DFT results

According to r²SCAN, AgPd(CO3)2 in P-1 has an energy of formation of -0.97 eV/atom.
At the r2SCAN+rVV10 level, La4YTe7 (lanthanum yttrium telluride) in Cm shows a resistivity times mean free path along worst axis of 338 ×10⁻¹⁶ Ω m².
At the r²SCAN level, CGeSi4 in Cm shows a volume of 16.8 Å³/atom.
According to rev-vdW-DF2, Sn4SeS3Te4 in Cm has a volume of 28.0 Å³/atom.
According to perturbation theory for the dielectric response (r2SCAN), Ba4GaSb3O12 in I41/amd has an electronic permittivity behind the polarons of 6.32.
At the HSE06 level, interstitial Ti in HfTiO4 in P-1 (remark: further charges may be stable) shows a zero phonon line (hole capture at charge +3) of 3.00 eV, a relaxation energy (hole capture at charge +3) of 1.03 eV, a mean phonon energy (hole capture at charge +3) of 71 meV, a lower bound on the Huang Rhys factor (hole capture at charge +3) of 14.6, a classical barrier to nonradiative capture (hole capture at charge +3) of 0.94 eV and an emission peak if radiative (hole capture at charge +3) of 1.97 eV.
At the GFN1-xTB (tight binding) level, Sn4SiCGe4 in P1 shows a volume of 23.2 Å³/atom.
At the r2SCAN+rVV10 level, Fr4AgBr3 (francium silver bromide) in Cmmm shows a hole mass (along c) of 1.1 m_e, a hole mass (along b) of 6.0 m_e and a hole mass (along a) of 30 m_e.